Calculated properties

Q: What does DFT-PBE give for TmIr3B4 (P63/m, No. 176) (remark: 4f moments left out)?
A: The total spin moment is 0.00 μB per formula unit.

Task: estimate the MS1 result for TiCoCu4 (F-43m, No. 216) (remark: another spin order may be lower).
Answer: magnetic moment 1.15 μB/formula unit

Task: estimate the DFT (r2SCAN) result for V3PtS3Se5 (P3m1) (remark: another spin order may be lower).
Answer: net magnetic moment 3.13 μB/formula unit

Q: What does DFT-PBEsol give for Ba2ZrMoO6 (Fm-3m, No. 225) (remark: another spin order may be lower)?
A: The total magnetic moment per formula unit is 0.56 μB.

Task: estimate the DFT (r2SCAN) result for Ir5Au2Ga5 (P4mm).
Answer: magnetic moment per formula unit 0.00 μB

Task: estimate the r2SCAN+rVV10 result for Rb2CaO2 (Ibam, No. 72).
Answer: M_tot 0.00 μB per formula unit

Task: estimate the DFT (r2SCAN) result for MgBeSn2P4 (I-4, No. 82).
Answer: net moment 0.00 μB/formula unit

Task: estimate the r2SCAN+D3(BJ)-ATM result for CuAlGaO4 (Imma, No. 74) (remark: another spin order may be lower).
Answer: total spin moment 1.00 μB per formula unit

Task: estimate the r2SCAN+U result for Li2VTe2O9 (P-1, No. 2) (remark: the magnetic order is undecided).
Answer: total spin moment per formula unit 1.00 μB

Task: estimate the DFT (r2SCAN) result for TaCuGa2 (P4/mmm, No. 123).
Answer: magnetic moment 0.00 μB/formula unit

Q: What does DFT (r2SCAN) give for La4Au (I4/mmm)?
A: The total spin moment is 0.93 μB per formula unit.

Q: What does MS-B86bl give for NiWF6 (R-3, No. 148) (remark: other calculations of this phase find no net moment)?
A: The net magnetic moment is 1.82 μB/formula unit.

Q: What does DFT-PBE give for CoCu3 (P-6m2, No. 187) (remark: other calculations of this phase find no net moment)?
A: The total spin moment is 1.62 μB/formula unit.

Task: estimate the DFT (r2SCAN) result for Y5Tl2Te2 (Cmce, No. 64).
Answer: total spin moment 3.00 μB per formula unit

Q: What does DFT (r2SCAN) give for Y2Co2Al (Cmmm)?
A: The net moment per formula unit is 0.00 μB.

Q: What does DFT (r2SCAN) give for Ba2ScPaO6 (C2/m, No. 12)?
A: The net magnetic moment is 0.00 μB per formula unit.

Task: estimate the DFT-PBE result for KSmP2S6 (P21, No. 4) (remark: 4f moments left out).
Answer: net moment per formula unit 0.00 μB

Task: estimate the DFT (r2SCAN) result for Ta4WSi3 (I4/mcm, No. 140).
Answer: net magnetic moment 0.00 μB per formula unit

Q: What does DFT-PBE give for Hf5OsSb2 (I4/mcm, No. 140)?
A: The total magnetic moment is 0.00 μB/formula unit.

Task: estimate the DFT (r2SCAN) result for Fe5Ga3Ge2 (Cmcm).
Answer: net magnetic moment 0.00 μB per formula unit

Task: estimate the DFT (r2SCAN) result for Ag2HfSiO5 (I4/mmm, No. 139).
Answer: M_tot 0.00 μB per formula unit

Q: What does hybrid DFT (HSE06) give for Mn2CoGe (F-43m) (remark: doubtful: the run may have ended in a false, metastable or unconverged electronic or spin state)?
A: The net moment per formula unit is 9.01 μB.

Task: estimate the DFT (r2SCAN) result for CaY5In3 (P63/mcm, No. 193).
Answer: total magnetic moment per formula unit 1.76 μB

Q: What does DFT (r2SCAN) give for KAlSi (I41md)?
A: The total spin moment is 0.00 μB/formula unit.